r²SCAN+rVV10 gives YBiSnO6 [#150] a volume of the conventional unit cell of 360.4 Å³ and a number of formula units Z of 3. GGA-PBE predicts that CsLiZnCl4 [#82] has a volume of the conventional unit cell of 469.0 Å³ and a number of atoms in the cell of 14. PET-OMat-S (machine-learned potential) predicts that Ni2GeSi [P21] has a volume of the unit cell of 98.65 Å³ and a number of atoms in the cell of 8. PET-OMAD-S (machine-learned potential) gives LiO8 [#8] a unit cell volume of 195.4 Å³, a number of atoms in the cell of 18 and a volume per atom of 10.86 Å³. r²SCAN+D3(BJ) gives MgNSe3 [#148] a unit cell volume (hexagonal axes, 30 atoms) of 600.5 Å³ and a volume per atom of 20.02 Å³. SevenNet-0 (machine-learned potential) predicts that ordered Hf0.25Zr0.75Se2 [#38] has a volume of the conventional unit cell of 570.5 Å³ and a number of atoms in the cell of 24. r²SCAN+rVV10 gives Cs3BaMg2Bi3 [Pmmn] a unit cell volume of 772.4 Å³, a number of atoms in the cell of 18 and a volume per atom of 42.91 Å³. PET-OMat-S (machine-learned potential) predicts that InAl3BN5 [#160] has a unit-cell volume (hexagonal axes, 30 atoms) of 321.9 Å³. GGA-PBEsol gives Hg3STe2 [#44] a unit cell volume (12 atoms) of 376.0 Å³. r²SCAN gives CsYF4 [Fmmm] a cell volume of 881.3 Å³ and a number of formula units Z of 8. DFT-LDA predicts that BaPd2P2 [#139] has a cell volume (Z = 2) of 180.3 Å³. GGA-PBEsol gives MgZn2CdTeSSe2 [#6] a unit cell volume (8 atoms) of 201.6 Å³ and a volume per atom of 25.21 Å³. r²SCAN gives Cs2RbAg [#11] a unit cell volume of 586.6 Å³ and a number of formula units Z of 2. r²SCAN gives MoRh5 [#65] a conventional cell volume (12 atoms) of 167.5 Å³. SCAN predicts that Nb2RhAl3 [#194] has a cell volume V of 182.9 Å³ and a number of atoms in the cell of 12. r²SCAN gives Sc3AlN4 [#166] a unit cell volume (hexagonal axes) of 255.8 Å³ and a number of formula units Z of 3. r²SCAN gives Ru2IrNiSi8 [#10] a unit cell volume of 173.9 Å³ and a number of atoms in the cell of 12. BEEF-vdW predicts that ScHfRuIn [#99] has a conventional cell volume of 78.76 Å³ and a number of atoms in the cell of 4. r²SCAN predicts that CaCuP [P63/mmc] has a unit-cell volume (6 atoms) of 109.8 Å³. PET-OMAD-S (machine-learned potential) gives Zr4RhCu [#65] a conventional cell volume (12 atoms) of 224.6 Å³. r²SCAN predicts that NiRhCu4 [P4/mmm] has a unit cell volume (6 atoms) of 70.44 Å³. r²SCAN gives CuNb2O6 [#14] a conventional cell volume of 206.8 Å³ and a number of atoms in the cell of 18. r²SCAN+SOC gives ZrNbAlC [#186] a unit-cell volume (8 atoms) of 126.6 Å³. r²SCAN predicts that huntite-type YGa3(BO3)4 has a volume of the unit cell (hexagonal axes, Z = 3) of 574.8 Å³ and a volume per atom of 9.580 Å³. PET-OMAD-S+D3(BJ) (machine-learned potential) predicts that AgCuMgSiS4 [#82] has a conventional cell volume (Z = 2) of 303.6 Å³. GGA-PBEsol predicts that SrZn4S5 [#12] has a unit cell volume of 362.1 Å³, a number of atoms in the cell of 20 and a volume per atom of 18.10 Å³. vdW-DF3-opt2 predicts that Sc6InGa2S3 [#12] has a volume of the conventional unit cell (24 atoms) of 465.8 Å³ and a volume per atom of 19.41 Å³. PET-OMat-S (machine-learned potential) gives ordered Ta0.5Nb0.5N [#8] a unit cell volume (24 atoms) of 317.0 Å³. r²SCAN gives Na3ZnGaO4 [#7] a volume of the unit cell of 252.5 Å³ and a number of atoms in the cell of 18. r²SCAN+D4 predicts that CdIBr [Pmmn] has a volume of the conventional unit cell (6 atoms) of 223.4 Å³. PBE+D3 predicts that CsInTe2 [#15] (remark: it relaxed far from the starting structure) has a volume of the conventional unit cell (64 atoms) of 2726 Å³. r²SCAN gives Cs4BiNbBr12 [#166] a cell volume V (hexagonal axes) of 2047 Å³, a number of formula units Z of 3 and a volume per atom of 37.92 Å³.